With GFN1-xTB (tight binding), we obtain for ordered Ga0.5Al0.5As (Cm) a unit cell volume (24 atoms) of 547.3 Å³ and a volume per atom of 22.80 Å³. Calculations on AgCu5Pt2La4 (Fmm2) with PET-OMat-S (machine-learned potential) yield a volume of the conventional unit cell (48 atoms) of 1053 Å³. With r2SCAN, we obtain for Cu4PdTi (F-43m) a unit-cell volume (24 atoms) of 305.3 Å³. With PET-OMat-S (machine-learned potential), we obtain for InAgTe2 (P3m1) a volume of the conventional unit cell of 141.4 Å³ and a number of atoms in the cell of 4. Calculations on Li2B3C2N (Cmcm) with r2SCAN yield a unit cell volume of 264.3 Å³ and a number of formula units Z of 4. Calculations on In2CuGe2P5 (C2) with r2SCAN yield a unit cell volume of 431.4 Å³, a number of formula units Z of 2 and a volume per atom of 21.57 Å³. With PBEsol, we obtain for AlRhIrCa2 (Imm2) a unit cell volume of 199.8 Å³ and a number of formula units Z of 2. With PBEsol, we obtain for KRbS3 (Cmc21) a volume of the conventional unit cell (Z = 4) of 550.9 Å³ and a volume per atom of 27.55 Å³.